Simulation summary

When Sn₅Sb in P6/mmm is calculated with r2SCAN, the ε_2^inter(0.5 eV) is 128, the ε_2^inter(0.75 eV) is 35, the ε_2^inter(1 eV) is 22, the ε_2^inter(1.25 eV) is 42, the ε_2^inter(1.5 eV) is 34 and the ε_2^inter(2 eV) is 29.